First-principles data

ZrB12 [Fm-3m] was studied in r2SCAN, where its volume of the conventional unit cell equals 403.9 Å³ and its number of formula units Z equals 4.